Computed values

Q: What does r²SCAN give for palladium indium silicide (Pd2InSi) (space group No. 14)?
A: The ħω_p (intraband, unscreened) is 3.82 eV, the lowest principal unscreened plasma frequency is 3.26 eV, the energy of the lowest plasmon mode is 14.52 eV, the LSPR quality factor −ε′/ε″ (λ = 633 nm) is 0.19, the total solar absorptance of an opaque surface is 41 % and the light transmittance τ_v of a 10 nm layer is 24 %.

Task: estimate the r2SCAN+rVV10 result for yttrium platinum antimonide (Y2PtSb) (space group No. 38).
Answer: partial DOS of Y 4d states at E_F per eV and Y atom 0.52, partial DOS of Pt 5d states at E_F per eV and Pt atom 0.12, partial DOS of Sb 5s states at E_F per eV and Sb atom 0.005 and partial DOS of Sb 5p states at E_F per eV and Sb atom 0.071

Q: What does r²SCAN give for the Pd-Pt-Ga compound Pd2PtGa (space group No. 127)?
A: The elastic stiffness constant C11 is 282 GPa, the elastic stiffness constant C12 is 125 GPa, the elastic stiffness constant C13 is 164 GPa, the elastic stiffness constant C33 is 254 GPa, the elastic stiffness constant C44 is 73.1 GPa and the elastic stiffness constant C66 is 37.9 GPa.

Q: What does r²SCAN give for magnesium scandium sulfide (MgSc2S3) (space group No. 164)?
A: The imaginary dielectric function ε_2 (interband only) at 3 eV is 0.84 and the imaginary dielectric function ε_2 (interband only) at 5 eV is 6.3.

Q: What does r2SCAN+rVV10 give for Pm-3m YbHg(111) on P63/mmc Na3Sb(0001)?
A: The shortest nearest-neighbor distance across the interface is 3.04 Å and the interface dipole potential is 1.46 eV.

Task: estimate the r²SCAN result for Y2In9Sn (space group P4/mmm).
Answer: d_NN(Y–In) 3.24 Å, nearest-neighbour spacing d(In–In) 3.27 Å and d_NN(In–Sn) 3.28 Å

Task: estimate the r²SCAN result for ordered Ba0.5Ca0.5Mg5 (space group No. 47).
Answer: N(E_F) 0.58 per eV per atom

Q: What does r²SCAN give for the Fe-Co compound FeCo (space group No. 74)?
A: The ρλ product along the least favorable axis is 8.99 ×10⁻¹⁶ Ω m² and the degree of transport spin polarisation is 64 %.